{"compound": "CaGeSe2", "space_group": "#6", "method": "HSE06 with spin–orbit coupling", "undoped Seebeck coefficient along the best-conducting direction at 600 K [μV/K]": -85, "undoped Seebeck coefficient along the best-conducting direction at 900 K [μV/K]": -74, "undoped Seebeck coefficient along the second-best conducting direction at 600 K [μV/K]": -148, "undoped Seebeck coefficient along the second-best conducting direction at 900 K [μV/K]": -90, "undoped Seebeck coefficient along the third-best conducting direction at 600 K [μV/K]": 206, "undoped Seebeck coefficient along the third-best conducting direction at 900 K [μV/K]": 84}
{"compound": "V2CrB2", "space_group": "#127", "method": "r2SCAN", "smallest boron–boron separation d_min [Å]": 1.79, "minimum vanadium–boron bond distance d_min [Å]": 2.23, "minimum chromium–boron bond distance d_min [Å]": 2.27}
{"compound": "P-4m2 InGaSb2(100) [zincblende (110)] on I41/a ZrGeO4(112)", "method": "r2SCAN+rVV10 with HSE06 band edges", "VBM of the film relative to the substrate [eV]": 3.28, "CBM of the film relative to the substrate [eV]": -2.43}
{"compound": "Y3Au4Al7", "space_group": "#12", "method": "r2SCAN", "minimum gold–aluminum bond distance d_min [Å]": 2.56, "minimum yttrium–aluminum bond distance d_min [Å]": 3.11, "minimum yttrium–gold bond distance d_min [Å]": 3.12}
{"compound": "CsCd5Cl11", "space_group": "C2/m", "method": "r2SCAN+rVV10 shifted to the HSE06 gap", "principal refractive index at 589 nm (24° from a)": 1.80, "real part of the refractive index for E ∥ b at 589 nm": 1.81, "refractive index at 589 nm at 47° to the c axis": 1.86}
{"compound": "LaCr2CmO6", "space_group": "#26", "method": "HSE06", "magnitude of the largest Cm magnetic moment within an atomic sphere [μB]": 6.44, "largest absolute integrated magnetization in any Cr atomic sphere [μB]": 2.40}
{"compound": "Ga3Al4P6Bi", "space_group": "#160", "method": "BEEF-vdW", "calculated E_g [eV]": 0.00}
{"compound": "AgCd3Hf3F20", "space_group": "#176", "method": "r2SCAN shifted to the HSE06 gap", "calculated excess of the optical onset over the energy gap [eV]": 0.00, "lowest photon energy with direct absorption coefficient α_dir ≥ 10 μm⁻¹ [eV]": 2.85, "589 nm absorption coefficient due to k-conserving transitions [per μm]": 0.00, "limiting efficiency of a 0.5-micrometre-thick solar cell based on the direct absorption spectrum [%]": 6.3}
{"compound": "HfAs2O7", "space_group": "#14", "system": "O-site vacancy (V_O), site 4e at 0.46 0.07 0.36", "method": "r2SCAN with HSE06 band edges", "remark": "further charges may be stable", "ZPL energy for electron capture by the +2 charge state [eV]": 3.85, "Franck–Condon shift for electron capture at charge +2 [eV]": 2.70, "average phonon energy for electron capture in charge state +2 [meV]": 39, "classical barrier for nonradiative electron capture in the +2 charge state [eV]": 0.12, "E_em (radiative e⁻ capture, initial charge +2) [eV]": 1.15, "full width at half maximum of the emission band at 300 K for electron capture at charge +2 [eV]": 0.96}
{"compound": "LiZr2Rh2CuSn2", "space_group": "#160", "system": "temperature: 600, bands: hse06, carriers: holes, doping: 19", "method": "strained cells' stresses (r2SCAN+rVV10)", "longitudinal modulus M passed to AMSET [GPa]": 215}
{"compound": "TiNiCuAl", "space_group": "#216", "method": "PET-OMAD-S (machine-learned potential)", "lowest Γ-point phonon frequency excluding acoustic modes (imaginary reported as negative) [1/cm]": 122.7}
{"compound": "POCl2F", "space_group": "P21/c", "method": "r2SCAN+rVV10 shifted to the HSE06 gap", "principal refractive index at 589 nm (42° from a)": 1.61, "real part of the refractive index for E ∥ b at 589 nm": 1.62, "refractive index at 589 nm at 17° to the c axis": 1.64}
{"compound": "In3P2Sb", "space_group": "#8", "method": "r2SCAN", "highest phonon frequency at q = 0 for the cell used in the calculation [1/cm]": 320.7}
{"compound": "URhGa5", "space_group": "#123", "method": "r2SCAN", "net spin moment [μB per atom]": 0.00}
{"compound": "Ag2CdSiTe2S2", "space_group": "C2", "system": "(100) surface", "method": "band alignment in G0W0 (on r2SCAN's bands)", "surface quasiparticle ionisation energy (IE) from G_0W_0 [eV]": 5.75, "surface one-shot GW electron affinity at the most stable facet [eV]": 4.00}
{"compound": "Sc3N", "space_group": "R-3m", "method": "the RPA on formation and cohesion (on r2SCAN's orbitals)", "RPA-calculated E_form [eV/atom]": -0.99, "RPA cohesive energy [eV/atom]": 5.14}
{"compound": "hexagonal BN", "system": "vacancy-Al pair (V_N–Al_B)", "method": "HSE06", "remark": "Al_B–v_N(-1) has rearranged away from the named sites; shallow levels aren't counted", "minimum stable charge [e]": -1}
{"compound": "amorphous Al55Hf40Sr5 oxide", "method": "r2SCAN+rVV10", "remark": "a learned potential made the glass", "density [g/cm³]": 6.167, "modulus of elasticity [GPa]": 143.744, "mean cation coordination number": 5.378, "mean bond length [Å]": 2.001, "ΔE_f [eV/atom]": -3.441}
{"compound": "AgCd2InSe4", "space_group": "#121", "method": "r2SCAN", "atomic volume [Å^3/atom]": 28.5}
{"compound": "Sc2O2Se", "space_group": "P-3m1", "method": "r2SCAN", "minimum scandium–oxygen bond distance d_min [Å]": 2.13, "minimum scandium–selenium bond distance d_min [Å]": 2.81}
{"compound": "LaCeOs2P2O2", "space_group": "#99", "method": "r2SCAN", "formation energy per atom [eV/atom]": -2.08}
{"compound": "Pb0.061Hg0.939Te", "space_group": "#216", "system": "random alloy", "method": "r2SCAN+rVV10", "remark": "The cell didn't keep the structure that is given, since its atoms moved up to 2.0 Å from their sites, so its values are those of a distorted form; The semilocal gap was 0.24 eV narrower at other k-points than at the end members' valleys, so the gap is too wide by about that", "mean Hg–Te bond distance in the given structure [Å]": 2.84, "mean Pb–Te bond distance in the given structure [Å]": 3.20}
{"compound": "AlGaN2 (000-1)–V3Si interface", "method": "r2SCAN with HSE06 band edges", "remark": "this method failed its lab check", "n-type SBH [eV]": 1.68, "p-type SBH [eV]": 2.50}
{"compound": "Cu3Si", "space_group": "I4/mmm", "method": "r2SCAN", "average QTAIM atomic volume of Cu [Å3]": 11.0, "average QTAIM atomic volume of Si [Å3]": 13.3}